compound  symmetry  functional  permittivity at 633 nm (ε1)  permittivity at 633 nm (ε2)
tetragonal Y₂MgPt₃Ge₄  P4̄m2, No. 115  r2SCAN meta-GGA  1.7  14
tetragonal HfZrSb  I4/mmm, No. 139  r2SCAN meta-GGA  -3.6  18
tetragonal Ti₂WRh₉  P4/mmm, No. 123  r2SCAN meta-GGA  5.0  47
orthorhombic BaPd₅In₂  Immm, No. 71  r2SCAN meta-GGA  -4.4  23
cubic Pt₆Ga₂B  Fm3̄m, No. 225  r2SCAN meta-GGA  5.6  46
orthorhombic Mg₃Ga₅  Cmcm, No. 63  r2SCAN meta-GGA  4.7  52
Ba2BiCu2S5  C2/m  r2SCAN meta-GGA  6.1  0.66
monoclinic YMoB₃  P2₁/m, No. 11  r2SCAN meta-GGA  3.5  18
tetragonal La₂NiPdN  P4/mmm, No. 123  r2SCAN meta-GGA  1.9  20
Ta3VB8  P6/mmm  r2SCAN meta-GGA  -16  18
tetragonal YTi₄Ir₅  P4/mmm, No. 123  r2SCAN meta-GGA  7.3  21
hexagonal Sr₂PtSi₃  P6/mmm, No. 191  r2SCAN meta-GGA  5.0  7.6
tetragonal Y₂Bi  P4/nmm, No. 129  r2SCAN+rVV10  6.1  11
hexagonal LaNbSn₃  P6₃/mmc, No. 194  r2SCAN meta-GGA  9.0  24
tetragonal ScMn₄P₂  P4₂/mnm, No. 136  r2SCAN meta-GGA  4.5  21
Ca3Pd2Si4  C2/m  r2SCAN meta-GGA  1.9  11